a-B20Fe75W5 was studied in r2SCAN meta-GGA (remark: a learned potential made the glass; this method failed its lab check), where its lattice thermal conductivity at 300 K equals 0.84 W m⁻¹ K⁻¹.
a-Co81Hf10Ta9 was studied in r2SCAN meta-GGA (remark: a learned potential made the glass; some cells are partly ordered; this method failed its lab check), where its lattice thermal conductivity at 300 K equals 0.62 W m⁻¹ K⁻¹.
a-B10Co24Fe66 was studied in r2SCAN meta-GGA (remark: a learned potential made the glass; this method failed its lab check), where its lattice thermal conductivity at 300 K equals 0.96 W m⁻¹ K⁻¹.
amorphous Co73Nb14Fe13 was studied in r2SCAN meta-GGA (remark: a learned potential made the glass; this method failed its lab check), where its lattice thermal conductivity at 300 K equals 0.91 W m⁻¹ K⁻¹.
amorphous Fe74B15Hf11 was studied in r2SCAN meta-GGA (remark: a learned potential made the glass; this method failed its lab check), where its lattice thermal conductivity at 300 K equals 0.69 W m⁻¹ K⁻¹.